BaTiSe3 (Pm-3m) was studied in TM, where its volume of the conventional unit cell (Z = 1) equals 126.8 Å³.
monoclinic Mg₂Zn₈Se₈TeS (C2) was studied in r2SCAN, where its unit cell volume (40 atoms) equals 943.8 Å³ and its volume per atom equals 23.60 Å³.
Within r2SCAN, cubic Ti₃Mn₄Cr (Im3̄m) (remark: doubtful) is found to have a unit cell volume of 246.1 Å³, a number of atoms in the cell of 16 and a volume per atom of 15.38 Å³.
CaCu5-type LaNi₅ was studied in optB86b-vdW, where its unit cell volume equals 84.12 Å³ and its number of formula units Z equals 1.
Within r2SCAN+rVV10, cubic K₆BaCl₈ (Fm3̄m) is found to have a unit cell volume of 1988 Å³ and a number of atoms in the cell of 60.
Within SOGGA11, tetragonal InLaCuGa₂ (I4̄m2) is found to have a volume of the conventional unit cell of 217.3 Å³ and a number of atoms in the cell of 10.
Within CHGNet 0.3.0 (machine-learned potential), tetragonal SnMoO₄ (I4₁md) is found to have a volume of the conventional unit cell (24 atoms) of 298.7 Å³ and a volume per atom of 12.45 Å³.
monoclinic Na₄CdTeO₆ (C2) was studied in r2SCAN, where its unit cell volume equals 296.2 Å³, its number of formula units Z equals 2 and its volume per atom equals 12.34 Å³.
Within r2SCAN+rVV10, cubic YMo₄Cu₃O₁₂ (Im3̄) is found to have a volume of the unit cell of 424.4 Å³ and a number of atoms in the cell of 40.
antifluorite K₂Te was studied in PBE, where its cell volume equals 557.6 Å³, its number of atoms in the cell equals 12 and its volume per atom equals 46.47 Å³.
Within r2SCAN, tetragonal Mn₈Ge (I4/mmm) is found to have a unit cell volume of 257.6 Å³, a number of atoms in the cell of 18 and a volume per atom of 14.31 Å³.
Within r2SCAN, hexagonal ZrScGa₄ (P6/mmm) is found to have a conventional cell volume (6 atoms) of 104.3 Å³.
Hf2Zr3O10 (I4/mmm) was studied in PET-OMAD-S (machine-learned potential), where its volume of the conventional unit cell equals 321.4 Å³, its number of formula units Z equals 2 and its volume per atom equals 10.71 Å³.
Within LAK, monoclinic Ca₄LaO(BO₃)₃ (Cm) is found to have a unit-cell volume of 471.6 Å³ and a number of formula units Z of 2.
Ni3Au4 (I4/mmm) was studied in r2SCAN, where its cell volume (14 atoms) equals 203.4 Å³.
ferroelectric LiTaO₃ (R3c) was studied in PBEsol, where its conventional cell volume (hexagonal axes, 30 atoms) equals 314.9 Å³ and its volume per atom equals 10.50 Å³.
rhombohedral GeC (R3̄m) was studied in LDA, where its volume of the conventional unit cell (hexagonal axes, 12 atoms) equals 144.7 Å³.
Within PBEsol, trigonal Ti₄Al₂CN (P3̄m1) is found to have a conventional cell volume (8 atoms) of 106.0 Å³.
Within TM, orthorhombic HfNbTi₂N₄ (Cmmm) is found to have a volume of the unit cell of 166.1 Å³, a number of formula units Z of 2 and a volume per atom of 10.38 Å³.
tetragonal Nb₅Cr (P4/mmm) was studied in r2SCAN+rVV10, where its cell volume V (6 atoms) equals 100.7 Å³.
Within r2SCAN, rhombohedral GaIn₆P₇ (R3m) is found to have a cell volume V (hexagonal axes) of 1049 Å³, a number of atoms in the cell of 42 and a volume per atom of 24.98 Å³.
Within r2SCAN, orthorhombic Nb₂Au (Cmme) is found to have a cell volume V (12 atoms) of 213.5 Å³ and a volume per atom of 17.79 Å³.
monoclinic KTi₆N₈ (P2₁/m) was studied in PBEsol, where its volume of the unit cell equals 355.2 Å³ and its number of formula units Z equals 2.
Within vdW-DF3-opt2, chalcopyrite MgSiP₂ (I4̄2d) is found to have a volume of the unit cell of 334.6 Å³, a number of atoms in the cell of 16 and a volume per atom of 20.91 Å³.
Within PBEsol, CoZnTe2 (R3m) is found to have a volume of the unit cell (hexagonal axes) of 300.3 Å³ and a number of formula units Z of 3.
Within r2SCAN, orthorhombic ThMnSi₂ (Cmcm) is found to have a unit cell volume (16 atoms) of 295.2 Å³.
tetragonal Sn₂Pb₂SeS₃ (I4/mmm) was studied in PBEsol, where its conventional cell volume equals 407.1 Å³ and its number of formula units Z equals 2.
Within PBEsol, rhombohedral SrCN₂ (R3̄m) is found to have a unit cell volume (hexagonal axes, 12 atoms) of 122.2 Å³ and a volume per atom of 10.18 Å³.
Within r2SCAN, monoclinic B₅C₂ (P2₁/c) is found to have a unit cell volume of 191.8 Å³, a number of atoms in the cell of 28 and a volume per atom of 6.850 Å³.
trigonal TiCrAlC (P3m1) was studied in PBEsol, where its unit-cell volume (16 atoms) equals 192.9 Å³.
orthorhombic Ba₂AlInO₅ (Fmm2) was studied in PBEsol, where its volume of the conventional unit cell equals 550.0 Å³ and its number of formula units Z equals 4.
Within r2SCAN, tetragonal MgCd₂Y₄Ag (I4mm) is found to have a conventional cell volume of 825.5 Å³ and a number of atoms in the cell of 32.